Formula & Space group & Method & Result & lab value \\
\hline
zircon gadolinium vanadate & - & r2SCAN & density 5.48 g/cm3; ΔE vs. competing phases -211 meV per atom; cohesive energy Ec 6.59 eV atom⁻¹ & density 5.48 g/cm³ (zircon, single crystal) \\
Co₅SiP₂ & #115 & r2SCAN+rVV10 & density 7.35 g/cm3; ΔE vs. competing phases 47 meV per atom; cohesive energy Ec 5.03 eV atom⁻¹; total DOS at the Fermi energy 0.40 per eV per atom & - \\
Cr₃C₂N & #189 & r2SCAN & density 6.66 g/cm3; ΔE vs. competing phases 117 meV per atom; cohesive energy Ec 5.25 eV atom⁻¹; total DOS at the Fermi energy 0.37 per eV per atom & - \\
Zn₆Te₅S & #8 & r2SCAN+D3(BJ) & density 5.488 g/cm3; mean nearest-neighbour distance 2.521 Å; a 7.285 Å; unit-cell parameter b 12.62 Å; lattice parameter c 7.407 Å; angle β between the conventional lattice vectors a and c 109.2 ° & - \\